Calculated properties

With r2SCAN+rVV10, we obtain for silver hexachloroplatinate (Ag₂PtCl₆) (space group R-3, rhombohedral) an energy above hull of 0.0 meV/atom, a cohesive energy of 2.98 eV/atom, a density of 5.20 g/cm³ and a formation energy with spin-orbit coupling of -0.724 eV/atom. Experiment gives Ag2PtCl6 (Fm-3m) a formation enthalpy of -527 kJ/mol (single crystal, 298 K).

With r2SCAN meta-GGA, we obtain for the (10-11) surface plane of 9R-barium ruthenate (terminated by BaO over Ba, from the bulk band edges) a surface ionization energy of 2.45 eV.

Calculations on Ti₄CrRu₃ (space group P4/mmm, tetragonal) with r2SCAN meta-GGA yield a plasma frequency of 3.89 eV, a rms Fermi velocity of 3.95 ×10⁵ m/s, a resistivity times mean free path of 15.4 ×10⁻¹⁶ Ω m², a lowest plasma frequency of 2.76 eV, a highest plasma frequency of 4.35 eV and a resistivity times mean free path along best axis of 12.2 ×10⁻¹⁶ Ω m².

Calculations on BaLaMnSnO₆ (space group Cm, monoclinic) with r2SCAN+U yield a sizes of spin moments (with spin-orbit coupling, Mn) of 3.36 μB and a net spin moment (with spin-orbit coupling) of 4.00 μB per formula unit.